DFT results

Au1 F6 Ir1 (P-1, No. 2) by r2SCAN -> in-plane effective mass of holes 2.3 m0, valence band DOS mass 7.0 m0, effective density of states in the valence band at 300 K 4.6e+20 cm^-3, separation of the two highest valence bands in the VBM spin channel 0.24 eV, energy spacing ΔE between the α- and β-spin valence-band tops 0.10 eV
MnCrI4 (C2/m) by r2SCAN+U+rVV10 -> in-plane effective mass of holes 0.72 m0, valence band DOS mass 1.2 m0, effective density of states in the valence band at 300 K 3.2e+19 cm^-3, separation of the two highest valence bands in the VBM spin channel 1.43 eV, energy spacing ΔE between the α- and β-spin valence-band tops 1.09 eV